Calculated properties

CuIn2AsS2 (I-4m2)
functional: PET-MAD-S 1.6 (machine-learned potential)
unit-cell volume (Z = 2): 281.7 Å³

CdCo2S3 (Cc)
functional: DFT (r2SCAN)
unit-cell volume: 485.0 Å³
number of formula units Z: 4

δ-Pd2Al3
functional: MS2
unit-cell volume (5 atoms): 79.20 Å³

ScMoSbO6 (P2_1)
functional: r²SCAN+rVV10
unit-cell volume: 405.4 Å³
number of formula units Z: 4

IrPtGe (F-43m)
functional: PET-OMat-S (machine-learned potential)
unit-cell volume: 197.3 Å³
number of formula units Z: 4

Hf5Co4Ru (P4/mmm)
functional: DFT (r2SCAN)
unit-cell volume (Z = 1): 161.2 Å³

YScAl2Ge2 (Pm)
functional: DFT (PBEsol)
unit-cell volume: 112.5 Å³
number of formula units Z: 1

Na2WO4 (Fd-3m)
functional: DFT-LDA
unit-cell volume: 719.1 Å³
number of formula units Z: 8

TiHfGe2 (P-6m2)
functional: DFT (PBEsol)
unit-cell volume: 68.70 Å³
number of atoms in the cell: 4
volume per atom: 17.18 Å³

In2AlPAs2 (I-4m2)
functional: r²SCAN+D3(BJ)
unit-cell volume (Z = 2): 302.5 Å³
volume per atom: 25.20 Å³

ScInZr2C4 (Cmmm)
functional: rMS-RPBEl
unit-cell volume: 213.0 Å³
number of formula units Z: 2

RhCu2Al (P4mm)
functional: SCAN+rVV10
unit-cell volume: 49.04 Å³
number of formula units Z: 1

CsLi2AsS4 (I-42m)
functional: DFT (r2SCAN)
unit-cell volume: 405.8 Å³
number of formula units Z: 2
volume per atom: 25.36 Å³

TiCrAlC (P-3m1)
functional: WC
unit-cell volume: 98.02 Å³
number of atoms in the cell: 8

YMg6Al (Amm2)
functional: DFT (r2SCAN)
unit-cell volume: 368.3 Å³
number of formula units Z: 2

AlIn (P4/mmm)
functional: DFT (PBE)
unit-cell volume (2 atoms): 44.43 Å³
volume per atom: 22.22 Å³

AlNbO4 (F-43m)
functional: DFT (r2SCAN)
unit-cell volume: 566.3 Å³
number of formula units Z: 4
volume per atom: 23.60 Å³

RbNaTi2O5 (Cm)
functional: r²SCAN+rVV10
unit-cell volume: 275.0 Å³
number of formula units Z: 2

Pb4SbBr5 (C2/m)
functional: DFT (r2SCAN)
unit-cell volume: 742.5 Å³
number of atoms in the cell: 20
volume per atom: 37.12 Å³

AgGaSe2 (P-4m2)
functional: HISS
unit-cell volume: 98.67 Å³
number of formula units Z: 1
volume per atom: 24.67 Å³

Au4Cd (R-3m)
functional: PET-MAD-S 1.6 (machine-learned potential)
unit-cell volume (hexagonal axes, Z = 3): 273.2 Å³
volume per atom: 18.22 Å³

NiAgCu2 (P4/mmm)
functional: DFT-LDA
unit-cell volume (4 atoms): 47.98 Å³

Ca2RuO3Cl (Cmcm)
functional: r²SCAN+rVV10
unit-cell volume (28 atoms): 419.4 Å³

Ba3MgC4N8 (R-3m)
functional: TM
unit-cell volume (hexagonal axes, 48 atoms): 828.8 Å³

Pt6ZnAl (P4/mmm)
functional: DFT (r2SCAN)
unit-cell volume: 117.9 Å³
number of formula units Z: 1

Cs3CoCl7 (P2_1/c)
functional: r²SCAN+U+rVV10
unit-cell volume: 662.0 Å³
number of atoms in the cell: 22

HfTiAu8Zn6 (Cmmm)
functional: DFT (PBEsol)
unit-cell volume: 509.3 Å³
number of atoms in the cell: 32

InGa2AlP2N2 (Pm)
functional: DFT (PBEsol)
unit-cell volume: 130.3 Å³
number of formula units Z: 1

Ag2Te (P6_3/mmc)
functional: DFT (PBE)
unit-cell volume (Z = 4): 908.4 Å³
volume per atom: 75.70 Å³

Na2NpTeO7 (Ama2)
functional: DFT (r2SCAN)
unit-cell volume (Z = 4): 585.6 Å³

La15TcO16Se4S8 (Pmm2)
functional: DFT (r2SCAN)
unit-cell volume (44 atoms): 896.7 Å³
volume per atom: 20.38 Å³

CsOH (Cmc21)
functional: MACE-MPA-0 (a learned potential that was trained on PBE), at its own relaxed structure and not DFT's
unit-cell volume (Z = 4): 244.2 Å³